Computed values

## GaAl2In9N12 [P31m]
PET-OMat-S (machine-learned potential) results
unit cell volume (Z = 1): 355.0 Å³

## SnGaCuTe4 [I-4]
HSE06 results
unit cell volume: 443.0 Å³
number of atoms in the cell: 14

## MnNi2 [I41/amd]
r2SCAN results
unit cell volume (Z = 8): 276.2 Å³

## Al3In2N3P2 [R3m]
PBEsol results
unit cell volume (hexagonal axes): 475.4 Å³
number of formula units Z: 3

## Ba2ZnAsBi [P2_1/m]
HSE06 results
unit cell volume (Z = 2): 364.8 Å³

## ordered Mg0.75Zn0.25O [Cm]
r2SCAN results
unit cell volume (16 atoms): 188.8 Å³

## Pt3S2 [R-3m]
r2SCAN+rVV10 results
unit cell volume (hexagonal axes, Z = 3): 256.6 Å³
volume per atom: 17.11 Å³

## scheelite-type VYO4
PET-MAD-S 1.6 (machine-learned potential) results
unit cell volume: 284.3 Å³
number of formula units Z: 4